First-principles data

Compound  Space group  Functional  Remark  Result
tetragonal ScZr2TaO8  I-4  DFT-PBE  -  volume of the conventional unit cell (24 atoms) 272.5 Å³; volume per atom 11.35 Å³
Ta7Nb  C2/m  DFT-r2SCAN  -  volume of the conventional unit cell (16 atoms) 289.3 Å³
tetragonal EuCoGe3  I4mm  MACE-MPA-0 (machine-learned potential)  -  unit-cell volume (10 atoms) 186.0 Å³
tetragonal Nb5Mo  P4/mmm  r2SCAN+rVV10  -  unit-cell volume 104.4 Å³; number of formula units Z 1
tetragonal SnS2 (tin disulfide)  I-42d  SevenNet-0 (machine-learned potential)  doubtful: it relaxed to a cell whose proportions differ from the given one's by over 8%  unit-cell volume 368.0 Å³; number of atoms in the cell 12; volume per atom 30.67 Å³
orthorhombic Ba2Ir2CoRhB4  C222  DFT-PBEsol  -  cell volume V (Z = 2) 331.3 Å³
monoclinic Y2Mo4O15  P21/c  rVV10  -  unit cell volume (Z = 2) 678.7 Å³; volume per atom 16.16 Å³
rhombohedral SiZrCN  R3m  MACE-MPA-0 (machine-learned potential)  -  conventional cell volume (hexagonal axes, Z = 3) 131.7 Å³